[SevenNet-0 (machine-learned potential)] B3AlP3As [Amm2]: lowest optical-branch frequency at the BZ center (negative for an imaginary mode) = 77.58 cm^-1
[r²SCAN] Rh4Zn2AlSn intermetallic [P4/mmm], (101) surface, a half-occupied layer of Rh termination above AlSn, 2 Rh and 2 Zn: E_vac − EF = 4.64 eV
[GGA-PBEsol] BaNaMg2In2 intermetallic [P-3m1]: intrinsic resistivity at 300 K = 56.4 uOhm cm
[HSE06+D3(BJ)] HfPtSe3Te [P3m1], +0.75% biaxial strain in the (0001) plane: E(ε) − E(0) = 1.306 meV atom⁻¹, mean in-plane normal stress in the tension-positive convention = 1.198 GPa
[r2SCAN+rVV10 and r2SCAN] RbGeBr3 [Pna2_1] (remark: signs depend on the cell's orientation): d15 coefficient = -20.9 pC/N, d24 coefficient = -16.0 pC/N, d31 coefficient = -2.5 pC/N, d32 coefficient = 2.9 pC/N, d33 coefficient = -12.0 pC/N
[r2SCAN+rVV10] K3MnZr2Te6 [C2/m]: energy above the convex hull = 28 meV atom⁻¹, E_coh = 3.86 eV/atom, density = 4.89 g/cm3, spin-orbit-corrected formation energy per atom = -1.081 eV/atom
[r2SCAN+U] Fe3O2F5 [P2_1/c]: heat of formation = -2.29 eV/atom
[r2SCAN+rVV10] Bi2RuO5 [Pnma]: heat of formation = -1.16 eV/atom
[r2SCAN+rVV10] PdPS [Pbcn]: cell volume per atom = 18.1 Å^3/atom
[r2SCAN+rVV10 with HSE06 band edges] C2/c GdNbO4(110) on F-43m CdTe(110) (remark: 4f levels left out): valence-band offset (GdNbO4 minus CdTe) = -1.90 eV, conduction-band offset (GdNbO4 minus CdTe) = 2.00 eV
[r²SCAN] protactinium cobalt phosphide PaCo5P2 [Immm]: cell volume per atom = 12.3 Å^3/atom
[r²SCAN] MgPd6Cu [P4/mmm]: cell volume per atom = 14.7 Å^3/atom
[r²SCAN] calcium rhodium silicide Ca3Rh4Si4 [I-43m]: ε2^inter(0.5 eV) = 71, ε2^inter(0.75 eV) = 63, ε2^inter(1 eV) = 42, ε2^inter(1.25 eV) = 21, ε2^inter(1.5 eV) = 14, ε2^inter(2 eV) = 10
[r²SCAN] Hf2BN [R-3m]: net spin moment = 0.00 Bohr magnetons per atom
[GGA-PBEsol] MgHfPd2 intermetallic [Cmmm]: heat of formation = -0.69 eV/atom
[r2SCAN+rVV10] P2TeSe6 [R3]: phonon cutoff frequency = 470 cm^-1, first moment of the normalized phonon density of states = 176 cm^-1, equivalent Debye temperature for the first phonon frequency moment = 338 K, width of the widest forbidden frequency range between phonon bands = 122 cm^-1, zero-point energy = 32.8 meV atom⁻¹, specific heat capacity at constant volume cV (T = 298 K) = 0.310 kJ/(kg K)